Computed values

- InSiP3 (No. 62), Ge-for-P substitution (GeP), 8d site (0.1, 0.07, 0.59), growth conditions most favorable to the defect: r2SCAN with HSE06 band edges defect formation energy at the valence band maximum (q = 0) 0.88 eV, defect formation energy at the valence band maximum (q = -1) 0.89 eV
- NdBO3 (P-1): r2SCAN single-crystal elastic constant C44 34.8 GPa, single-crystal elastic constant C55 57.9 GPa, single-crystal elastic constant C66 36.2 GPa, single-crystal elastic constant C14 -2.6 GPa, single-crystal elastic constant C15 -43.0 GPa, single-crystal elastic constant C16 -46.2 GPa
- geikielite (magnesium titanium trioxide) (No. 148), under uniaxial strain of -3.6% in the [1-100] direction: r2SCAN lowest optical-branch frequency at the BZ center (negative for an imaginary mode) 225.3 cm⁻¹, ε∞ (isotropic average) 4.374, directionally averaged long-wavelength refractive index 2.091 [experimental value: unstrained MgTiO3 (geikielite (hexagonal), R-3): refractive index 2.19 (mean index)]
- Y4FeSn (No. 2): r2SCAN size of the spin moment per iron atom with spin-orbit interaction included 2.47 Bohr magnetons, net spin magnetisation including spin-orbit coupling 0.93 μB per formula unit
- monoclinic NbSe3(001)/cubic ScF3(110): r2SCAN+rVV10 shortest distance across the interface 2.30 Å
- diamond-cubic Ge (Fd-3m), S on Ge's site: r2SCAN with HSE06 band edges (remark: further charges may be stable) N_unpaired (q = +2) 0.00, N_unpaired (q = +1) 1, N_unpaired (q = 0) 0.00, N_unpaired (q = -2) 0.00
- TiS2I2 (No. 12), isolated sheet, 1-layer slab: r2SCAN+D3(BJ) cleaving energy 0.22 J m⁻²
- Ca2MnRhO6 (No. 12): r2SCAN+U Mn magnetic moment 2.60 Bohr magnetons, Rh magnetic moment 0.47 Bohr magnetons